Formula, Space group, Theory, Result
orthorhombic BaSrZnS3, #62, r2SCAN+rVV10, elastic constant (C44) 26.6 GPa; elastic constant (C55) 34.6 GPa; elastic constant (C66) 31.0 GPa
tetragonal Pt6GaBi, #123, r²SCAN, elastic constant (C11) 240 GPa; elastic constant (C12) 183 GPa; elastic constant (C13) 183 GPa; elastic constant (C33) 249 GPa; elastic constant (C44) 55.1 GPa; elastic constant (C66) 44.5 GPa
triclinic (H3O)AsF6, #2, r2SCAN+rVV10, elastic constant (C24) -5.9 GPa; elastic constant (C25) -0.9 GPa; elastic constant (C26) -0.8 GPa; elastic constant (C34) -4.6 GPa; elastic constant (C35) -10.0 GPa; elastic constant (C36) 3.7 GPa
monoclinic CaLaAgFeO6, #7, r2SCAN+U, elastic constant (C44) 59.2 GPa; elastic constant (C55) 65.7 GPa; elastic constant (C66) 38.0 GPa; elastic constant (C15) -1.1 GPa; elastic constant (C25) 5.6 GPa; elastic constant (C35) -20.9 GPa